Simulation summary

Within DFT (r2SCAN), a pair made of interstitial H and a substitutional Al impurity at the Sc site in bixbyite scandium oxide (remark: Al_Sc–H_i(-1) is lower with its parts further apart) is found to have a (+1/−1) defect level above the top of the valence band of 3.13 eV.
Within DFT (r2SCAN), Na6Ga2As3P (Cm) is found to have a mean atomic volume of 23.9 Å³/atom.
Within DFT (r2SCAN), La3Rh2Cu4 (C2/m, monoclinic) is found to have a free-carrier plasma energy without interband screening of 3.12 eV, a minimum unscreened plasma energy over polarizations of 2.53 eV, a lowest plasmon frequency of 10.47 eV, a solar absorptivity of the opaque material of 43 %, a VLT (10 nm film) of 21 % and a hyperbolic bandwidth of 0.00 eV.
Cu3TiO4 (C2/m, monoclinic) was studied in r2SCAN+U, where its zz component of the Ti electric-field-gradient tensor in its principal axis system equals -2.94 ×10²¹ V/m², its asymmetry parameter of the electric field gradient at Ti equals 0.65, its Ti quadrupolar coupling magnitude equals 17.5 MHz and its maximum titanium nuclear quadrupole resonance (NQR) frequency equals 3.59 MHz.
amorphous Si25Te40Se35 was studied in r2SCAN+rVV10 (remark: a learned potential made the glass; its conductivities tend to be high), where its Cahill–Pohl κ_min at room temperature equals 0.22 W/m·K, its high-T Cahill-Watson-Pohl minimum thermal conductivity equals 0.23 W/m·K, its longitudinal sound velocity equals 2.06 km s⁻¹ and its shear wave speed equals 1.12 km s⁻¹.
FePt3Mg2 (P4/mmm, tetragonal) was studied in DFT-PBEsol, where its ΔEf equals -0.52 eV atom⁻¹.
Within SG4, ordered Mg0.2Cd0.8Te (R3m, rhombohedral) is found to have a ΔEf of -0.42 eV atom⁻¹.
Within r2SCAN+rVV10, HfNi2Te3(001) (C2/m, monoclinic) (14.2 Å thick) is found to have an electron work function of 4.73 eV.
Within hybrid DFT (HSE06), Na2AuP (C2/c, monoclinic) is found to have a computed direct gap Eg^dir of 1.04 eV, a density ρ of 4.74 g/cm³ and an E_compound − E_competing phases of -99 meV per atom.
Electrons in Ag3NbSe2S2 (Cmm2) was studied in HSE06 + spin-orbit coupling, where its thermoelectric power at 900 K and a carrier density of 1e+18 cm⁻³ equals -745 μV K⁻¹, its thermoelectric power at 900 K and a carrier density of 1e+19 cm⁻³ equals -547 μV K⁻¹, its thermoelectric power at 900 K and a carrier density of 1e+20 cm⁻³ equals -349 μV K⁻¹ and its thermoelectric power at 900 K and a carrier density of 1e+21 cm⁻³ equals -154 μV K⁻¹.
Within DFT (r2SCAN), V2Se3 (P2_1/m, monoclinic) is found to have a mean Bader effective charge QB of V of 1.35 e and a mean Bader effective charge QB of Se of -0.90 e.
In2AlAs3 (I-4m2) was studied in r2SCAN+rVV10, where its one-dimensional rms displacement of In atoms at 0 K equals 0.041 Å, its one-dimensional rms displacement of Al atoms at 0 K equals 0.053 Å and its one-dimensional rms displacement of As atoms at 0 K equals 0.042 Å.
ordered Mg0.5Zn0.5O (P-4m2, tetragonal) was studied in DFT (r2SCAN), where its mean atomic volume equals 11.8 Å³/atom.
Within DFT-PBEsol, ScTi2B6 (P6/mmm, hexagonal) (cell parameters taken from ScV2B6) is found to have a B0 of 306 GPa.
Within r2SCAN+rVV10, C42H30N2O2 (P-1, triclinic) is found to have a valence-band hole effective mass at an angle of 14° to a of 4.2 m_e, a hole eff. mass (18° from [1−10]) of 9.5 m_e and a m* of holes at 16° from the normal to (001) of 23 m_e.
Gd2USe5 (Pnma, orthorhombic) was studied in DFT (r2SCAN), where its density-of-states mass of conduction electrons equals 2.1 m_e, its effective density of states for electrons at room temperature equals 7.5e+19 per cm³, its spacing of the two lowest conduction bands in the spin channel of the CBM equals 0.23 eV, its effective mass (holes) equals 2.0 m_e, its hole DOS mass mdh equals 3.1 m_e and its valence-band effective DOS at room temperature equals 1.4e+20 per cm³.